Q: What does r²SCAN give for cubic Ca₄Ir₆O₁₉ (I23) (remark: metallic, and in good metals electrons carry most of the heat)?
A: The bulk over shear modulus is 2.67, the longitudinal sound speed is 4.41 km/s, the transverse sound speed is 2.20 km/s, the mean sound speed is 2.47 km/s, the Debye temperature is 314 K and the minimum lattice thermal conductivity is 0.89 W/(m K).